{"compound": "Zr3Ga5", "space_group": "#63", "method": "r2SCAN", "bulk modulus [GPa]": 120}
{"compound": "HfPt2Ga", "space_group": "#194", "system": "biaxially strained by +1.5% in the (11-20) plane", "method": "r2SCAN", "lowest optical phonon at the zone centre (negative if imaginary) [cm⁻¹]": 59.33}
{"compound": "Ag3Mn4ZrO12", "space_group": "#204", "method": "r²SCAN+U", "mean Bader charge (Ag) [e]": 0.97, "mean Bader charge (Mn) [e]": 1.94, "mean Bader charge (Zr) [e]": 2.65, "mean Bader charge (O) [e]": -1.11}
{"compound": "AgAuTa2S4", "space_group": "P-3m1", "method": "r2SCAN", "absorption of a small sphere in water (400 to 700 nm) [μm²/μm³]": 11, "absorption of a small sphere in water (700 to 1350 nm) [μm²/μm³]": 3.7}
{"compound": "ilmenite cadmium titanium oxide", "method": "r2SCAN", "shear modulus [GPa]": 56.7, "Young's modulus [GPa]": 153, "Poisson ratio": 0.35, "density [g/cm³]": 5.85, "hydrostatic bulk modulus [GPa]": 167, "universal anisotropy index": 0.95, "measured": "density = 5.8 g/cm³ (ilmenite); CdTiO3 (perovskite, Pnma): shear modulus = 98 GPa (isotropic aggregate value), bulk modulus = 212 GPa (isotropic aggregate)"}
{"compound": "CdS/Ga0.5In0.5As heterostructure (substrate: InP(110))", "method": "HSE06 + spin-orbit coupling", "remark": "this method failed a lab check: barrier for electrons", "electron barrier from the first layer into the second [eV]": -0.053}
{"compound": "YSbSe4", "space_group": "#14", "method": "r²SCAN+rVV10", "density [g/cm³]": 6.06, "energy above competing phases [meV/atom]": 69, "cohesive energy [eV/atom]": 3.97}
{"compound": "InGa3AsSb3", "space_group": "Cm", "method": "r2SCAN", "formation energy [eV/atom]": 0.04}
{"compound": "wurtzite boron nitride", "method": "LDA", "remark": "doubtful: it includes the strain energy of another functional's geometry", "energy relative to the P63/mmc structure [meV/atom]": -44.26}
{"compound": "β-iron tetraphosphide", "method": "r²SCAN + spin-orbit coupling", "remark": "The undoped crystal's own electrons and holes change the coefficient by 10 μV/K or more up to 10¹⁸ per cm³ at 900 K, and the second set's often at heavier doping and lower temperature too. Those values hang on the gap, and on giving electrons and holes the same relaxation time. r2SCAN usually makes a gap too narrow", "undoped Seebeck coefficient (900 K) [μV/K]": -123}
{"compound": "Ge7S5Se2", "space_group": "#166", "method": "PET-OMAD-S (machine-learned potential)", "elastic constant C44 [GPa]": 59.86, "Poisson's ratio (Hill average)": 0.276, "longitudinal speed of sound in a polycrystal [km/s]": 4.858, "transverse speed of sound in a polycrystal [km/s]": 2.701, "elastic Debye temperature [K]": 331.5}
{"compound": "YSb5O12", "space_group": "R-3m", "method": "r2SCAN", "rms displacement along one axis at 298 K (Y) [Å]": 0.147, "rms displacement along one axis at 298 K (Sb) [Å]": 0.068, "rms displacement along one axis at 298 K (O) [Å]": 0.092}